Computed values

Formula  Space group  Theory  Result
Cu2Nb3  I4/mmm  PBEsol  unit cell volume 153.0 Å³; number of formula units Z 2
D022-Ga3Ti  I4/mmm  r2SCAN  unit cell volume 123.5 Å³; number of formula units Z 2
C10H14N2O4S  P-1  r²SCAN+rVV10  unit cell volume 590.2 Å³; number of atoms in the cell 62
Au2Ni  I4/mmm  HSEsol  unit cell volume (6 atoms) 87.71 Å³
Sn2GaNa  Pna2_1  r2SCAN  unit cell volume 428.8 Å³; number of formula units Z 4
Ca2La2Al3GaSi4  Cm  HSE06  unit cell volume 539.3 Å³; number of formula units Z 2
Ti10Si3B17  Cmcm  r2SCAN  unit cell volume 1116 Å³; number of atoms in the cell 120
BeHgZn2Te4  I-4  r2SCAN  unit cell volume 455.5 Å³; number of atoms in the cell 16